Calculations on Rb3Ca2Br7 in I4/mmm with r2SCAN + spin-orbit coupling yield a valence-band spin splitting Δv of 0.00 meV, a valence-band spin-splitting constant of 0.00 eV Å, a spin splitting of the conduction band of 0.00 meV and a k-linear conduction-band spin-splitting coefficient of 0.00 eV Å.